lithium thiogallate (Pna2_1, #33) | r2SCAN's harmonic phonons, and in part a learned potential's expansion of a structure that it relaxed and DFT didn't | band gap shift due to zero-point motion, with phonons from r2SCAN -254 meV | zero-point plus thermal band-gap renormalisation at 300 K (r²SCAN phonons) -459 meV | band gap temperature coefficient near 300 K (r2SCAN phonons) -1.073 meV/K